DFT results

## (10-14) MgNi4O8 surface (R-3m), terminated by a half-occupied layer of Ni over 2 O, from the bulk band edges
r²SCAN+U results
surface ionization potential (IP): 6.8 eV

## (010) SrZn2F6 surface (C2/m), terminated by SrZn2F6 over SrZn2F6, from the bulk band edges
DFT (r2SCAN) results
surface ionization potential (IP): 7.5 eV

## (100) C7H9BrCuN surface (C2/c), terminated by Cu over H, from the bulk band edges
r²SCAN+rVV10 results
surface ionization potential (IP): 4.3 eV

## (110) Ba2TbNbO6 surface (I4/m), terminated by O over TbNbO2, from the bulk band edges
hybrid DFT (HSE06) results
remark: 4f levels left out
surface ionization potential (IP): 6.3 eV